Simulation summary

Q: What does r2SCAN0 give for Rh2TiSn (I4/mmm)?
A: The volume of the conventional unit cell (Z = 2) is 121.2 Å³.

Task: estimate the r2SCAN+rVV10 result for tetragonal AgBr2 (I-4, tetragonal).
Answer: unit cell volume (Z = 4) 360.1 Å³

Q: What does optPBE-vdW give for Ti3SSe5 (P3m1)?
A: The volume of the unit cell is 202.1 Å³, the number of atoms in the cell is 9 and the volume per atom is 22.46 Å³.

Task: estimate the DFT-LDA result for cubic CoFe (Pm-3m, cubic).
Answer: cell volume V 21.09 Å³ and number of formula units Z 1

Q: What does r2SCAN+D3(BJ)-ATM give for BaPdZn2Si (I4mm)?
A: The unit cell volume (Z = 2) is 203.4 Å³.

Q: What does GGA-PBEsol give for Ti3Si3CN5 (P3m1)?
A: The unit cell volume is 120.0 Å³, the number of atoms in the cell is 12 and the volume per atom is 9.998 Å³.

Q: What does PET-OMat-S (machine-learned potential) give for c-boron monoarsenide?
A: The cell volume V is 111.8 Å³ and the number of formula units Z is 4.

Task: estimate the PBEsol+D3(BJ) result for SrZn2GaGe (Fmm2).
Answer: volume of the unit cell 376.1 Å³, number of formula units Z 4 and volume per atom 18.80 Å³